a-Ta0.91Ti0.09O2.45 by r²SCAN with HSE06's shift (remark: a learned potential made the glass) -> calculated Tauc gap 4.506 eV, refractive index at 633 nm 2.144
amorphous Hf53Ba35Zr12 oxide by r²SCAN with HSE06's shift (remark: a learned potential made the glass) -> calculated Tauc gap 5.29 eV, refractive index at 633 nm 1.960
amorphous Hf41Al34Si25 oxide by r²SCAN with HSE06's shift (remark: a learned potential made the glass) -> calculated Tauc gap 5.826 eV, refractive index at 633 nm 1.829
amorphous Al52Mg24Zr24 oxide by r²SCAN with HSE06's shift (remark: a learned potential made the glass) -> calculated Tauc gap 5.479 eV, refractive index at 633 nm 1.840
amorphous silicon barium strontium oxynitride (Si0.62Ba0.33Sr0.05O0.896N0.483) by r²SCAN with HSE06's shift (remark: a learned potential made the glass) -> calculated Tauc gap 4.490 eV, refractive index at 633 nm 1.788
amorphous silicon boron oxynitride (Si0.91B0.09O0.69N0.843) by r²SCAN with HSE06's shift (remark: a learned potential made the glass) -> calculated Tauc gap 4.932 eV, refractive index at 633 nm 1.777
a-Ta0.76Hf0.24O2.38 by r²SCAN with HSE06's shift (remark: a learned potential made the glass) -> calculated Tauc gap 4.769 eV, refractive index at 633 nm 2.102
a-Ta0.5Nb0.32W0.18O2.59 by r²SCAN with HSE06's shift (remark: a learned potential made the glass) -> calculated Tauc gap 4.142 eV, refractive index at 633 nm 2.062
amorphous silicon boron aluminum zirconium oxynitride (Si0.66B0.23Al0.06Zr0.05O0.928N0.618) by r²SCAN with HSE06's shift (remark: a learned potential made the glass) -> calculated Tauc gap 4.797 eV, refractive index at 633 nm 1.752
amorphous Al37Si37Hf26 oxide by r²SCAN with HSE06's shift (remark: a learned potential made the glass) -> calculated Tauc gap 6.034 eV, refractive index at 633 nm 1.712
a-In0.5Sn0.25Zn0.19W0.06O1.62 by r²SCAN with HSE06's shift (remark: a learned potential made the glass) -> calculated Tauc gap 2.456 eV, refractive index at 633 nm 2.121
a-Sn0.59Mg0.21Si0.2O1.79 by r²SCAN with HSE06's shift (remark: a learned potential made the glass) -> calculated Tauc gap 3.110 eV, refractive index at 633 nm 1.884
a-Hf0.51Zr0.25Al0.14Ti0.1O1.93 by r²SCAN with HSE06's shift (remark: a learned potential made the glass) -> calculated Tauc gap 4.391 eV, refractive index at 633 nm 2.108
a-Te0.67Ag0.13Si0.1Se0.1 by r²SCAN with HSE06's shift (remark: a learned potential made the glass; this method failed a lab check: Tauc gap, between like materials) -> calculated Tauc gap 0.551 eV
a-Te0.4As0.37Ge0.23 by r²SCAN with HSE06's shift (remark: a learned potential made the glass; this method failed a lab check: Tauc gap, between like materials) -> calculated Tauc gap 0.704 eV
a-Ge0.46Te0.54Ox by r²SCAN with HSE06's shift (remark: a learned potential made the glass) -> calculated Tauc gap 3.872 eV, refractive index at 633 nm 1.965
amorphous La80Al13Hf7 oxide by r²SCAN with HSE06's shift (remark: a learned potential made the glass) -> calculated Tauc gap 5.138 eV, refractive index at 633 nm 2.047
amorphous Nb94Si6 oxide by r²SCAN with HSE06's shift (remark: a learned potential made the glass) -> calculated Tauc gap 4.16 eV
amorphous Sb33Si25Te31Se11 by r²SCAN with HSE06's shift (remark: a learned potential made the glass; this method failed a lab check: Tauc gap, between like materials) -> calculated Tauc gap 0.753 eV
amorphous La51Ti49 oxide by r²SCAN with HSE06's shift (remark: a learned potential made the glass) -> calculated Tauc gap 4.588 eV, refractive index at 633 nm 2.146
amorphous Ge34As10Se30Te26 by r²SCAN with HSE06's shift (remark: a learned potential made the glass; this method failed a lab check: Tauc gap, between like materials) -> calculated Tauc gap 0.904 eV
amorphous Ag24As24Se52 by r²SCAN with HSE06's shift (remark: a learned potential made the glass; this method failed a lab check: Tauc gap, between like materials) -> calculated Tauc gap 0.931 eV
a-Te0.72Si0.28 by r²SCAN with HSE06's shift (remark: a learned potential made the glass; this method failed a lab check: Tauc gap, between like materials) -> calculated Tauc gap 1.263 eV